{"formula": "MnSbSe4", "sg": "C2/m", "xc": "r2SCAN+rVV10", "E_exf per unit area [meV/Å²]": 20.0, "exfoliation energy per atom [meV per atom]": 80, "N(EF) of the monolayer [per eV per atom]": 0.44, "work function of the layer [eV]": 5.31, "M_tot (monolayer) [μB per formula unit]": 2.72}
{"formula": "HfTe3", "sg": "Cmcm", "xc": "r2SCAN+rVV10", "E_exf per unit area [meV/Å²]": 21.5, "exfoliation energy per atom [meV per atom]": 62, "exfoliation energy from a more stable stacking [meV/Å²]": 23.8, "N(EF) of the monolayer [per eV per atom]": 0.33, "work function of the layer [eV]": 5.11}
{"formula": "monoclinic AuSbSe", "sg": "Pc", "xc": "r2SCAN+rVV10", "E_exf per unit area [meV/Å²]": 26.2, "exfoliation energy per atom [meV per atom]": 163, "work function difference ΔΦ between the two faces of the monolayer [eV]": 0.48}
{"formula": "monoclinic CaZrCl6", "sg": "C2/m", "xc": "r2SCAN+rVV10", "E_exf per unit area [meV/Å²]": 11.8, "exfoliation energy per atom [meV per atom]": 59, "monolayer IP [eV]": 8.18, "single-layer electron affinity [eV]": 4.37, "out-of-plane distance between a layer's outermost nuclei [Å]": 3.48}
{"formula": "trigonal K5YZr3Se8", "sg": "P3m1", "xc": "r2SCAN+rVV10", "E_exf per unit area [meV/Å²]": 36.1, "E_exf (no vdW term) [meV/Å²]": 30.9}
{"formula": "monoclinic NbPd2Te3", "sg": "P2_1/m", "xc": "r2SCAN+rVV10", "E_exf per unit area [meV/Å²]": 25.2}
{"formula": "trigonal nickel(II) hexachlorostannate(IV) (NiSnCl6)", "sg": "P-31c", "xc": "r2SCAN+U+rVV10", "E_exf per unit area [meV/Å²]": 12.2}
{"formula": "monoclinic TlHgBr3", "sg": "P2_1/m", "xc": "r2SCAN+rVV10", "E_exf per unit area [meV/Å²]": 19.8, "exfoliation energy per atom [meV per atom]": 77, "monolayer IP [eV]": 6.94}
{"formula": "Bi6Mo2O15", "sg": "P1", "xc": "r2SCAN+rVV10", "E_exf per unit area [meV/Å²]": 45.0, "E_exf (no vdW term) [meV/Å²]": 26.4}
{"formula": "trigonal palladium ditelluride (PdTe2)", "sg": "P-3m1", "xc": "r2SCAN+rVV10", "E_exf per unit area [meV/Å²]": 39.2}
{"formula": "Li2C6H4O8S2·2H2O", "sg": "P-1", "xc": "r2SCAN+rVV10", "E_exf per unit area [meV/Å²]": 41.6, "exfoliation energy per atom [meV per atom]": 58, "exfoliation energy of the unrelaxed monolayer [meV/Å²]": 53.6, "monolayer IP [eV]": 5.63, "single-layer electron affinity [eV]": 2.07}
{"formula": "tetragonal TiTaSe", "sg": "P4/nmm", "xc": "r2SCAN+D4", "E_exf per unit area [meV/Å²]": 23.7, "E_exf (no vdW term) [meV/Å²]": 8.32}
{"formula": "orthorhombic Ni2Se2BrCl", "sg": "Pmm2", "xc": "r2SCAN+rVV10", "E_exf per unit area [meV/Å²]": 19.5, "exfoliation energy per atom [meV per atom]": 56, "N(EF) of the monolayer [per eV per atom]": 0.47, "work function difference ΔΦ between the two faces of the monolayer [eV]": 0.37, "out-of-plane distance between a layer's outermost nuclei [Å]": 5.13}
{"formula": "monoclinic Bi3IrS6", "sg": "P2_1/m", "xc": "r2SCAN+rVV10", "E_exf per unit area [meV/Å²]": 40.0, "exfoliation energy per atom [meV per atom]": 112, "exfoliation energy of the unrelaxed monolayer [meV/Å²]": 51.3}